Computed values

CaRhH3 (Pm-3m)
functional: DFT-PBEsol
resistivity ρ at 300 K: 2.2 μΩ-cm

ordered W₀.₆Mo₀.₄ (R3̄m)
functional: DFT-PBEsol
resistivity ρ at 300 K: 5.4 μΩ-cm

B1 zirconium mononitride, -2.25% (001) biaxial strain, out-of-plane dimension fixed
functional: DFT-r2SCAN
resistivity ρ at 300 K: 12.0 μΩ-cm
experiment: unstrained ZrN (fcc, Fm-3m): resistivity 21 μΩ cm

Nb (Im-3m)
functional: DFT-PBEsol
resistivity ρ at 300 K: 16.2 μΩ-cm
experiment: resistivity 15.22 μΩ cm (bcc, 273 K)